Simulation summary

When LaGaSe2 (Cm) is calculated with r2SCAN+rVV10, the volume per atom is 24.7 Å³/atom. We ran r2SCAN+U on Mn4OF6 (P4_2/nmc) and found that its r.m.s. amplitude of thermal vibration of Mn along the c-axis at T = 298 K is 0.086 Å, its root-mean-square displacement of manganese perpendicular to the c axis at 298 K is 0.088 Å, its r.m.s. amplitude of thermal vibration of O along the c-axis at T = 298 K is 0.089 Å, its root-mean-square displacement of oxygen perpendicular to the c axis at 298 K is 0.081 Å, its r.m.s. amplitude of thermal vibration of F along the c-axis at T = 298 K is 0.104 Å and its root-mean-square displacement of fluorine perpendicular to the c axis at 298 K is 0.111 Å. When CaLaCuSe3 (Cmcm) is calculated with r2SCAN+rVV10 shifted to the HSE06 gap, the refractive index at 589 nm for light polarized along a is 2.87, the refractive index along the b axis at 589 nm is 2.86 and the index of refraction for c-polarized light (589 nm) is 2.88. We ran HSE on CsTe2S4 (P21/c) and found that its theoretical band gap is 1.51 eV. When Zn4Se3S (P-43m) is calculated with r²SCAN, the E above hull is 7 meV atom⁻¹, the cohesive energy per atom is 2.93 eV per atom and the mass per unit volume is 5.02 g/cc. We ran r2SCAN+D3 on VCo3 (P6_3/mmc) and found that its spin moment at the V site is 1.14 μ_B and its spin moment at the Co site is 1.17 μ_B. When Cd2Ge2As3P (C2) is calculated with r2SCAN+rVV10, the heat of formation is -0.14 eV per atom. We ran r²SCAN on Y2PtGa3 (Fmmm) and found that its plasma frequency is 3.99 eV, its root mean square (RMS) electron velocity on the Fermi surface is 5.46 ×10⁵ m/s, its ρλ is 18.2 ×10⁻¹⁶ Ω m², its plasma frequency along the direction where it is lowest is 3.09 eV, its largest intraband plasma frequency is 5.01 eV and its resistivity–mean free path product along the best axis is 11.0 ×10⁻¹⁶ Ω m². We ran PET-MAD-S 1.6 (machine-learned potential) on SrMgAl4 (P6/mmm) (remark: without LO-TO splitting) and found that its top zone-centre optical mode is 316 cm^-1. When Ba2Ag2Zn15 (R-3m) is calculated with r²SCAN, the Vzz at the Ba nucleus is 1.88 ×10²¹ V/m², the EFG asymmetry (Ba) is 0.00, the magnitude of CQ(Ba) is 10.7 MHz, the highest nuclear quadrupole resonance frequency of barium is 5.37 MHz, the Vzz at the Ag nucleus is 5.44 ×10²¹ V/m² and the EFG asymmetry (Ag) is 0.00. When Mg2CdZnO4 (P3m1) is calculated with r²SCAN, the theoretical largest energy gap near the Fermi level is 1.251 eV and the theoretical gap between the highest occupied and lowest unoccupied levels is 1.251 eV. When La2Zn15Ga2 (R-3m) is calculated with r²SCAN, the imaginary part of the interband dielectric function at 0.5 eV is 63, the imaginary part of the interband dielectric function at 0.75 eV is 58, the imaginary part of the interband dielectric function at 1 eV is 51, the imaginary part of the interband dielectric function at 1.25 eV is 46, the imaginary part of the interband dielectric function at 1.5 eV is 41 and the imaginary part of the interband dielectric function at 2 eV is 43. We ran r²SCAN on a neutral vanadium vacancy (Vac_V) in NiCo4VS8 (R3m) (V-rich) and found that its unrelaxed E_form is 5.09 eV. We ran r²SCAN on Ca5MgNi4 (C2/m) and found that its theoretical band gap is 0.00 eV. We ran HSE on the (001) facet of scheelite-type ZrSiO4 (outermost layer 2 O, subsurface ZrSi, from the bulk band edges) and found that its surface ionisation energy is 8.73 eV. When MgRh2Zn2 (P4/mbm) is calculated with r²SCAN (remark: metallic, and in good metals electrons carry most of the heat), the Pugh's ratio B/G is 2.56, the longitudinal acoustic velocity is 5.19 km/s, the vt is 2.63 km/s, the vm is 2.95 km/s, the θ_Debye is 360 K and the κ_min is 0.98 W/m·K. We ran HSE on Sr3NF3 (P2_1/m) and found that its lowest ω_opt(Γ) (< 0 if imaginary) is 58.84 cm^-1. We ran r2SCAN+DMFT at 600 K with a fixed double counting on Hf3Fe2Rh3Sn3 (Imm2) (double counting: fixed, bands: r2scan, kelvin: 600) and found that its magnetic-ion character at the poorer band edge in DMFT, set to 0 if gapless or if a wide band determines the gap is 0.00 %. When Ba4Mg2AgAuSn4 (Imm2) is calculated with GGA-PBEsol (remark: doubtful: it relaxed to a cell whose proportions differ from the given one's by over 8%), the DOS within ~0.4 eV of EF is 0.763 states/eV per atom, the modulus of rigidity (Hill average) is 17.65 GPa, the VRH Young's modulus is 45.11 GPa, the Poisson's ratio (Hill) is 0.278, the longitudinal wave speed cL in a polycrystal is 3.096 km/s and the vt (polycrystal) is 1.716 km/s. When Sc2FePt (P4/mmm) is calculated with r²SCAN, the perceptual lightness L* is 76, the a* value is 3, the yellowness (b*) is 6 and the chroma (C*ab) is 7. When Lu6Cu23 (Fm-3m) is calculated with r²SCAN, the elastic stiffness C11 is 154 GPa, the elastic stiffness C12 is 99.3 GPa and the elastic stiffness C44 is 57.3 GPa. We ran r2SCAN+U on Rb2NaCrOF5 (Fmm2) and found that its total magnetic moment per atom is 0.20 Bohr magnetons per atom. We ran r²SCAN on Ti5Mn4Pd (P4/mmm) and found that its log-log slope of magnetic moment versus volume is 5.36 and its B is 127 GPa. When Sc3IrGaAl2Ge2 (Amm2) is calculated with GGA-PBEsol, the heat of formation is -0.89 eV per atom.